First-principles data

Calculations on ScZrN₂ (P6₃/mmc) with r2SCAN+rVV10 yield a unit cell volume of 93.12 Å³ and a number of atoms in the cell of 8.
Calculations on PdGaSb (F-43m) with r2SCAN yield a unit cell volume of 245.2 Å³ and a number of atoms in the cell of 12.
Calculations on Hf₃Ge₂SiN₈ (Pm) with r2SCAN yield a unit cell volume of 196.7 Å³ and a number of formula units Z of 1.
Calculations on In₄AlN₅ (Imm2) with PBEsol yield a unit cell volume of 286.9 Å³ and a number of formula units Z of 2.
With r2SCAN+D4, we obtain for AuAsSe (Pca2₁) a unit cell volume (Z = 4) of 283.2 Å³.
Calculations on Na₂CuFe₂O₆ (C2) with r2SCAN+U yield a unit cell volume (22 atoms) of 245.7 Å³ and a volume per atom of 11.17 Å³.
With PET-OMat-S (machine-learned potential), we obtain for Sc₃GaN₄ (C2/c) a unit cell volume of 357.0 Å³ and a number of formula units Z of 4.
With r2SCAN, we obtain for ZrCuSiAs-type LaMnAsO a unit cell volume of 153.9 Å³ and a number of atoms in the cell of 8.
Calculations on Sc₃In₃ZrSe₈ (R-3m) with PET-OMAD-S+D3(BJ) (machine-learned potential) yield a unit cell volume (hexagonal axes) of 1069 Å³ and a number of formula units Z of 3.
Calculations on zinc-blende ZnS (F-43m) with AM05 yield a unit cell volume of 157.7 Å³, a number of atoms in the cell of 8 and a volume per atom of 19.72 Å³.
With r2SCAN+D3(BJ)-ATM, we obtain for Nb₄TiCN₄ (R3m) a unit cell volume (hexagonal axes, Z = 3) of 316.5 Å³.
Calculations on LaRhTe (F-43m) with PET-OMAD-S (machine-learned potential) yield a unit cell volume (12 atoms) of 296.8 Å³ and a volume per atom of 24.74 Å³.